Computed values

Nb₁₄WFe in Cmmm, No. 65 / r²SCAN / unit cell volume (32 atoms) 559.0 Å³ / volume per atom 17.47 Å³
Ni₂CuZn₆ in P-3m1, No. 164 / r²SCAN / unit cell volume 112.4 Å³ / number of atoms in the cell 9
B2AlP2As in P3m1 / PBE+D3 / unit cell volume 90.85 Å³ / number of atoms in the cell 6
MgAl2GeO6 in P-3m1 / r2SCAN+D3(BJ) / unit cell volume 103.6 Å³ / number of atoms in the cell 10
TiC in P-6m2, No. 187 / r²SCAN / unit cell volume (2 atoms) 21.58 Å³ / volume per atom 10.79 Å³
Rb₂AgICl₄ in C2/c, No. 15 / r2SCAN+rVV10 / unit cell volume (32 atoms) 1119 Å³
LuIr₂B₂ in I4/mmm, No. 139 / GGA-PBEsol / unit cell volume 127.4 Å³ / number of formula units Z 2 / volume per atom 12.74 Å³
MgCdSe2 in P-4m2 / LAK / unit cell volume 113.6 Å³ / number of atoms in the cell 4 / volume per atom 28.39 Å³
FeCoNi₄ in Pmmm, No. 47 / r²SCAN / unit cell volume (Z = 1) 64.38 Å³
Mg2Cd4Y3Ag3 in Imm2 / GGA-PBEsol / unit cell volume (Z = 2) 500.8 Å³ / volume per atom 20.87 Å³
ZnO in P63mc / N12-SX / unit cell volume (8 atoms) 96.38 Å³
Pb₂SnSeTe₂ in Immm, No. 71 / PET-OMat-S (machine-learned potential) / unit cell volume 395.4 Å³ / number of atoms in the cell 12
MgZn₄SSe₄ in R3m, No. 160 / PET-OMAD-S (machine-learned potential) / unit cell volume (hexagonal axes) 672.2 Å³ / number of atoms in the cell 30
Na₄Pt₂Be in I4/mmm, No. 139 / r2SCAN+rVV10 / unit cell volume (14 atoms) 310.0 Å³
Li₂PdCl₆ in R-3, No. 148 / vdW-DF-cx / unit cell volume (hexagonal axes) 570.5 Å³ / number of formula units Z 3
Sr2Pt2Al in Immm / PET-OMat-S (machine-learned potential) / unit cell volume 242.9 Å³ / number of atoms in the cell 10
K₃InF₇ in Cm, No. 8 / r²SCAN / unit cell volume 376.0 Å³ / number of formula units Z 2
FeCo2 in I4/mmm / PET-OMat-S (machine-learned potential) / unit cell volume 67.16 Å³ / number of atoms in the cell 6
IrAlF6 in R-3 / SevenNet-0 (machine-learned potential) / unit cell volume (hexagonal axes, 24 atoms) 296.1 Å³ / volume per atom 12.34 Å³
In₄NPSb₂ in I-4, No. 82 / SG4 / unit cell volume (Z = 2) 417.0 Å³
CdZn₅O₆ in Cm, No. 8 / MACE-MPA-0+D3(BJ) (machine-learned potential) / unit cell volume 307.2 Å³ / number of atoms in the cell 24
TiTa2SnSe8 in P2/m / rev-vdW-DF2 / unit cell volume (Z = 1) 278.5 Å³
AlB2-type LuB₂ in P6/mmm, No. 191 / revPBE+D3 / unit cell volume (Z = 1) 32.34 Å³ / volume per atom 10.78 Å³
Hf2SnO5 in R3m / r2SCAN+rVV10 / unit cell volume (hexagonal axes) 306.0 Å³ / number of atoms in the cell 24 / volume per atom 12.75 Å³
Pd₂Pt₂Al in C2/m, No. 12 / GGA-PBEsol / unit cell volume (10 atoms) 145.5 Å³
Tl₂Pt₃SeS₃ in Cm, No. 8 / r2SCAN+rVV10 / unit cell volume (18 atoms) 381.4 Å³ / volume per atom 21.19 Å³
CrO(SeO₃) in P2₁/m, No. 11 / r²SCAN / unit cell volume 158.5 Å³ / number of atoms in the cell 12
Sn3Zn2O5 in I4/mmm / GGA-PBEsol / unit cell volume (20 atoms) 306.7 Å³
Lu₈O₈H₇F in R3m, No. 160 / PET-MAD-S 1.6+D3(BJ) (machine-learned potential) / unit cell volume (hexagonal axes) 840.9 Å³ / number of atoms in the cell 72
Pd4Ni2Ge3 in Amm2 / r²SCAN / unit cell volume 251.7 Å³ / number of atoms in the cell 18
CdSc₂SeTe₃ in P1, No. 1 / r²SCAN / unit cell volume (7 atoms) 248.9 Å³
LiSr₂AgO₄ in P4/mmm, No. 123 / rVV10 / unit cell volume 113.9 Å³ / number of atoms in the cell 8 / volume per atom 14.23 Å³